{"formula": "Cu3K2Ge4SiO14", "sg": "P-1", "xc": "r2SCAN+U", "cell volume [Å³]": 317.5, "number of atoms in the cell": 24, "volume per atom [Å³]": 13.23}
{"formula": "potassium tetrafluoridobromate(III) (KBrF4)", "sg": "I4/mcm", "xc": "DFT (r2SCAN)", "cell volume [Å³]": 421.0, "number of atoms in the cell": 24}
{"formula": "yttrium gallium silicide Y3GaSi3", "sg": "Imm2", "xc": "PET-MAD-S 1.6 (machine-learned potential)", "cell volume [Å³]": 294.8, "number of atoms in the cell": 14}
{"formula": "CsRbCuAs", "sg": "Ama2", "xc": "r2SCAN+rVV10", "cell volume [Å³]": 513.9, "number of atoms in the cell": 16}
{"formula": "RbCsAs2O4", "sg": "Pmc21", "xc": "MACE-MPA-0+D3(BJ) (machine-learned potential)", "cell volume [Å³]": 339.3, "number of atoms in the cell": 16}
{"formula": "yttrium silver indium hydride YAg2InH8", "sg": "I-4", "xc": "DFT-PBEsol", "cell volume (24 atoms) [Å³]": 249.7}
{"formula": "cesium potassium lead oxide Cs3KPb2O6", "sg": "Pm", "xc": "DFT-PBEsol", "cell volume (12 atoms) [Å³]": 254.4}
{"formula": "epsilon-indium(II) selenide", "xc": "PBE+D3(BJ)", "cell volume [Å³]": 232.3, "number of formula units Z": 4}
{"formula": "Pt-Cu-Sn compound PtCu3Sn4", "sg": "P2/m", "xc": "PET-OMAD-S (machine-learned potential)", "cell volume (Z = 1) [Å³]": 150.2}
{"formula": "Zn2CdHgSe4", "sg": "P-42m", "xc": "DFT-PBEsol", "cell volume [Å³]": 201.0, "number of formula units Z": 1}
{"formula": "MoRe3Sb2S4", "sg": "Pm", "xc": "MACE-MPA-0 (machine-learned potential)", "cell volume (Z = 1) [Å³]": 187.7, "volume per atom [Å³]": 18.77}
{"formula": "pyrite-type magnesium dioxide", "xc": "PET-MAD-S 1.6 (machine-learned potential)", "cell volume (Z = 4) [Å³]": 113.3, "volume per atom [Å³]": 9.439}
{"formula": "AsCl3", "sg": "P212121", "xc": "r2SCAN+D3(BJ)", "cell volume [Å³]": 441.9, "number of formula units Z": 4}
{"formula": "neodymium cobalt germanide NdCoGe", "sg": "P4/nmm", "xc": "DFT (r2SCAN)", "cell volume [Å³]": 120.8, "number of atoms in the cell": 6}
{"formula": "aluminum orthovanadate (AlVO4)", "sg": "C2/m", "xc": "r2SCAN+rVV10", "cell volume (24 atoms) [Å³]": 252.9}
{"formula": "Pd-Bi compound Pd5Bi", "sg": "Cmmm", "xc": "DFT (r2SCAN)", "cell volume (12 atoms) [Å³]": 196.6}
{"formula": "Eu-Bi compound Eu2Bi3", "sg": "Immm", "xc": "hybrid DFT (HSE06)", "cell volume [Å³]": 345.0, "number of atoms in the cell": 10, "volume per atom [Å³]": 34.50}
{"formula": "Ni2Pd2AsP", "sg": "P4mm", "xc": "DFT-PBEsol", "cell volume [Å³]": 78.92, "number of atoms in the cell": 6}
{"formula": "hafnium zirconium titanium nitride HfZr2Ti3N6", "sg": "C2/m", "xc": "PET-OMat-S (machine-learned potential)", "cell volume (Z = 2) [Å³]": 262.7, "volume per atom [Å³]": 10.95}
{"formula": "Ba4GaO", "sg": "P21/m", "xc": "DFT (r2SCAN)", "cell volume (12 atoms) [Å³]": 494.0}
{"formula": "Ca2MnV2O8·2H2O", "sg": "P-1", "xc": "r2SCAN+U", "cell volume (19 atoms) [Å³]": 206.9, "volume per atom [Å³]": 10.89}
{"formula": "theta-tantalum(III) nitride", "sg": "P-6m2", "xc": "PET-MAD-S 1.6 (machine-learned potential)", "cell volume (2 atoms) [Å³]": 21.47}
{"formula": "HfGa2Br4Cl2", "sg": "C2/m", "xc": "r2SCAN+rVV10", "cell volume [Å³]": 535.7, "number of atoms in the cell": 18, "volume per atom [Å³]": 29.76}
{"formula": "WCsSbO6", "sg": "Ima2", "xc": "DFT (r2SCAN)", "cell volume (Z = 4) [Å³]": 550.8, "volume per atom [Å³]": 15.30}